Simulation summary

| crystal | space group | functional | result |
|---|---|---|---|
| Tl₂HgSe₂ | Pbam | r2SCAN meta-GGA | volume of the unit cell 313.9 Å³; number of atoms in the cell 10; volume per atom 31.39 Å³ |
| BiSb₃Te₆ | Pm | PET-MAD-S 1.6+D3(BJ) (machine-learned potential) | unit cell volume (Z = 1) 334.5 Å³ |
| sodium azide (NaN₃) | C2/m | TM | cell volume (8 atoms) 107.2 Å³ |
| Hg₃ZnS₄ | P-43m | r2SCAN meta-GGA | unit cell volume 193.9 Å³; number of formula units Z 1; volume per atom 24.24 Å³ |